{"formula": "Ru2MnTc2V3", "sg": "Fmmm, #69", "xc": "r2SCAN+rVV10", "cell volume V [Å³]": 427.2, "number of atoms in the cell": 32, "volume per atom [Å³]": 13.35}
{"formula": "cubic BAs", "sg": "F-43m, #216", "xc": "GGA-PBE", "cell volume V (8 atoms) [Å³]": 111.2}
{"formula": "MgWO4", "sg": "I41/a", "xc": "r2SCAN meta-GGA", "cell volume V [Å³]": 262.1, "number of atoms in the cell": 24}
{"formula": "Fe2Ta", "sg": "Fd-3m, #227", "xc": "r2SCAN meta-GGA", "cell volume V (24 atoms) [Å³]": 322.1}
{"formula": "MoReS4", "sg": "Cm", "xc": "PBE+D3(BJ)", "cell volume V (12 atoms) [Å³]": 204.6, "volume per atom [Å³]": 17.05}
{"formula": "Ti4Li3O9", "sg": "Cm, #8", "xc": "r2SCAN meta-GGA", "cell volume V (32 atoms) [Å³]": 321.3}
{"formula": "Zn4SSe2Te", "sg": "Pmm2, #25", "xc": "DFT-LDA", "cell volume V [Å³]": 175.1, "number of formula units Z": 1, "volume per atom [Å³]": 21.88}
{"formula": "AlCuMg4", "sg": "I422, #97", "xc": "HSE06 hybrid DFT", "cell volume V (12 atoms) [Å³]": 236.3, "volume per atom [Å³]": 19.69}